{"compound": "monoclinic Na3Bi2PuTe6", "space_group": "#12", "method": "r2SCAN+rVV10", "me* (6° from a*) [m_e]": 9.1, "b-axis electron effective mass [m_e]": 15, "me* at 6° from c [m_e]": 24}
{"compound": "triclinic CaPbSn2Cl8", "space_group": "#2", "method": "r2SCAN+rVV10", "effective mass of electrons at an angle of 21° to [1−10] [m_e]": 0.86, "me* at 18° from c [m_e]": 1.2, "effective mass of electrons at an angle of 19° to [110] [m_e]": 2.1}
{"compound": "monoclinic KHgBr2Cl", "space_group": "#11", "method": "r2SCAN+rVV10", "effective mass mn* for electrons 5° away from the a axis [m_e]": 0.30, "b-axis electron effective mass [m_e]": 0.55, "effective mass of electrons at an angle of 5° to the normal of the ab plane [m_e]": 0.65}
{"compound": "triclinic C16H20Mo6N6O22Zn", "space_group": "#2", "method": "r2SCAN+rVV10", "electron effective mass along [100] [m_e]": 0.92, "me* at 2° from c [m_e]": 20}
{"compound": "monoclinic Ag3AsO4", "space_group": "#15", "method": "r²SCAN", "effective mass of electrons at an angle of 10° to the normal of the ab plane [m_e]": 0.31, "b-axis electron effective mass [m_e]": 0.57, "effective mass mn* for electrons 10° away from the a axis [m_e]": 0.98}
{"compound": "tetragonal SrY2S4", "space_group": "#122", "method": "r²SCAN", "me* (∥ ab) [m_e]": 1.6, "c-axis electron effective mass [m_e]": 0.85}
{"compound": "tetragonal Ba(O2)5", "space_group": "#124", "method": "r2SCAN+rVV10", "me* (∥ ab) [m_e]": 3.0, "c-axis electron effective mass [m_e]": 4.0}
{"compound": "monoclinic InSeS", "space_group": "#14", "method": "r2SCAN+rVV10", "effective mass of electrons at an angle of 8° to the normal of the ab plane [m_e]": 0.31, "effective mass mn* for electrons 8° away from the a axis [m_e]": 0.52, "b-axis electron effective mass [m_e]": 1.6}
{"compound": "monoclinic CsK2AlF6", "space_group": "#14", "method": "r²SCAN", "effective mass mn* for electrons 2° away from the a axis [m_e]": 0.49, "effective mass of electrons at an angle of 2° to the normal of the ab plane [m_e]": 0.61, "b-axis electron effective mass [m_e]": 0.67}
{"compound": "monoclinic BaSbF7", "space_group": "#14", "method": "r²SCAN", "me* at 18° from c [m_e]": 0.89, "b-axis electron effective mass [m_e]": 0.92, "me* (18° from a*) [m_e]": 0.94}
{"compound": "rhombohedral CaFe2Ti2(PO4)6", "space_group": "#146", "method": "r2SCAN+U", "me* (∥ ab) [m_e]": 8.8, "c-axis electron effective mass [m_e]": 5.3}
{"compound": "orthorhombic Sr2NpO4", "space_group": "#55", "method": "r²SCAN", "c-axis electron effective mass [m_e]": 2.5, "electron effective mass along [100] [m_e]": 10, "b-axis electron effective mass [m_e]": 42}
{"compound": "C10H10Cl5FeN2", "space_group": "Ama2", "method": "r2SCAN+rVV10", "b-axis electron effective mass [m_e]": 44}
{"compound": "CsPaMoO6", "space_group": "Imma", "method": "r²SCAN", "electron effective mass along [100] [m_e]": 0.71, "c-axis electron effective mass [m_e]": 1.3, "b-axis electron effective mass [m_e]": 2.4}
{"compound": "trigonal PbBiPuO6", "space_group": "#163", "method": "r²SCAN", "me* (∥ ab) [m_e]": 15, "c-axis electron effective mass [m_e]": 31}
{"compound": "monoclinic CsHg3Cl7", "space_group": "#12", "method": "r2SCAN+rVV10", "effective mass of electrons at an angle of 14° to [10−1] [m_e]": 0.32, "b-axis electron effective mass [m_e]": 0.64, "effective mass of electrons at an angle of 2° to [101] [m_e]": 0.89}
{"compound": "triclinic C8H10KNO6S", "space_group": "#2", "method": "r2SCAN+rVV10", "effective mass of electrons at an angle of 15° to [110] [m_e]": 2.5, "effective mass of electrons at an angle of 16° to [1−10] [m_e]": 6.8, "effective electron mass along c* [m_e]": 37}
{"compound": "vanthoffite Na6Mg(SO4)4", "method": "r²SCAN", "effective mass mn* for electrons 11° away from the a axis [m_e]": 0.53, "conduction-band effective mass normal to that direction [m_e]": 0.54}
{"compound": "C13H12O3", "space_group": "P21", "method": "r2SCAN+rVV10", "effective mass of electrons at an angle of 9° to [101] [m_e]": 5.6, "b-axis electron effective mass [m_e]": 7.7, "effective mass of electrons at an angle of 3° to [10−1] [m_e]": 30}
{"compound": "monoclinic BaSc(BO3)2", "space_group": "#15", "method": "r²SCAN", "effective mass of electrons at an angle of 6° to [101] [m_e]": 1.4, "b-axis electron effective mass [m_e]": 2.9, "effective mass of electrons at an angle of 7° to [10−1] [m_e]": 4.9}
{"compound": "tetragonal RbK2BN2", "space_group": "#139", "method": "r²SCAN", "me* (∥ ab) [m_e]": 0.40, "c-axis electron effective mass [m_e]": 0.51}
{"compound": "orthorhombic Ag8SiTe6", "space_group": "#31", "method": "r2SCAN+rVV10", "c-axis electron effective mass [m_e]": 0.27, "b-axis electron effective mass [m_e]": 0.29, "electron effective mass along [100] [m_e]": 0.31}
{"compound": "PtSeS", "space_group": "P21/m", "method": "r2SCAN+rVV10", "b-axis electron effective mass [m_e]": 0.27, "effective mass mn* for electrons 4° away from the a axis [m_e]": 0.28, "effective mass of electrons at an angle of 4° to the normal of the ab plane [m_e]": 0.33}
{"compound": "trigonal Cs2LaNpSe4", "space_group": "#164", "method": "r2SCAN+rVV10", "me* (∥ ab) [m_e]": 0.41, "c-axis electron effective mass [m_e]": 0.65}